Simulation summary

Task: estimate the r²SCAN+rVV10 result for CuGaI3Br (P1).
Answer: vibrational free energy (50 K) 18 meV/atom, vibrational free energy (100 K) 9 meV/atom, vibrational free energy (200 K) -23 meV/atom, vibrational free energy (298 K) -67 meV/atom, vibrational free energy (600 K) -244 meV/atom and vibrational free energy (1000 K) -540 meV/atom

Q: What does r²SCAN+U give for monoclinic V3O7 (C2/c)?
A: The vibrational free energy (50 K) is 78 meV/atom, the vibrational free energy (100 K) is 77 meV/atom, the vibrational free energy (200 K) is 69 meV/atom, the vibrational free energy (298 K) is 55 meV/atom, the vibrational free energy (600 K) is -23 meV/atom and the vibrational free energy (1000 K) is -180 meV/atom.

Q: What does r²SCAN+U give for triclinic Sr4CoMn2O9 (P1)?
A: The vibrational free energy (50 K) is 58 meV/atom, the vibrational free energy (100 K) is 57 meV/atom, the vibrational free energy (200 K) is 46 meV/atom, the vibrational free energy (298 K) is 27 meV/atom, the vibrational free energy (600 K) is -69 meV/atom and the vibrational free energy (1000 K) is -252 meV/atom.

Task: estimate the r²SCAN+rVV10 result for trigonal Mn3Si2Te6 (P-31c).
Answer: vibrational free energy (50 K) 26 meV/atom, vibrational free energy (100 K) 20 meV/atom, vibrational free energy (200 K) -5 meV/atom, vibrational free energy (298 K) -41 meV/atom, vibrational free energy (600 K) -195 meV/atom and vibrational free energy (1000 K) -458 meV/atom

Q: What does r2SCAN give for rhombohedral Ba3CaPdO6 (R-3c)?
A: The vibrational free energy (50 K) is 50 meV/atom, the vibrational free energy (100 K) is 48 meV/atom, the vibrational free energy (200 K) is 35 meV/atom, the vibrational free energy (298 K) is 14 meV/atom, the vibrational free energy (600 K) is -91 meV/atom and the vibrational free energy (1000 K) is -287 meV/atom.

Task: estimate the r2SCAN result for orthorhombic CoAl3 (Pnma).
Answer: vibrational free energy (50 K) 48 meV/atom, vibrational free energy (100 K) 47 meV/atom, vibrational free energy (200 K) 37 meV/atom, vibrational free energy (298 K) 17 meV/atom, vibrational free energy (600 K) -82 meV/atom and vibrational free energy (1000 K) -271 meV/atom

Task: estimate the r²SCAN+rVV10 result for monoclinic AlSbSe4 (C2/m).
Answer: vibrational free energy (50 K) 28 meV/atom, vibrational free energy (100 K) 24 meV/atom, vibrational free energy (200 K) 3 meV/atom, vibrational free energy (298 K) -29 meV/atom, vibrational free energy (600 K) -171 meV/atom and vibrational free energy (1000 K) -418 meV/atom

Task: estimate the r2SCAN result for double perovskite Sr2ErRuO6.
Answer: vibrational free energy (50 K) 57 meV/atom, vibrational free energy (100 K) 54 meV/atom, vibrational free energy (200 K) 43 meV/atom, vibrational free energy (298 K) 23 meV/atom, vibrational free energy (600 K) -76 meV/atom and vibrational free energy (1000 K) -265 meV/atom

Task: estimate the r²SCAN+rVV10 result for tetragonal BeCdSn2As4 (I-4).
Answer: vibrational free energy (50 K) 34 meV/atom, vibrational free energy (100 K) 29 meV/atom, vibrational free energy (200 K) 9 meV/atom, vibrational free energy (298 K) -21 meV/atom, vibrational free energy (600 K) -157 meV/atom and vibrational free energy (1000 K) -395 meV/atom

Q: What does r2SCAN give for rhombohedral K2Mg(SeO3)2 (R-3m)?
A: The vibrational free energy (50 K) is 60 meV/atom, the vibrational free energy (100 K) is 57 meV/atom, the vibrational free energy (200 K) is 45 meV/atom, the vibrational free energy (298 K) is 24 meV/atom, the vibrational free energy (600 K) is -78 meV/atom and the vibrational free energy (1000 K) is -268 meV/atom.

Task: estimate the r²SCAN+rVV10 result for triclinic BaAg2GeSeS3 (P1).
Answer: vibrational free energy (50 K) 28 meV/atom, vibrational free energy (100 K) 22 meV/atom, vibrational free energy (200 K) -3 meV/atom, vibrational free energy (298 K) -38 meV/atom, vibrational free energy (600 K) -189 meV/atom and vibrational free energy (1000 K) -449 meV/atom

Q: What does r2SCAN give for hexagonal MgRh6As4 (P-6m2)?
A: The vibrational free energy (50 K) is 30 meV/atom, the vibrational free energy (100 K) is 26 meV/atom, the vibrational free energy (200 K) is 8 meV/atom, the vibrational free energy (298 K) is -22 meV/atom, the vibrational free energy (600 K) is -156 meV/atom and the vibrational free energy (1000 K) is -394 meV/atom.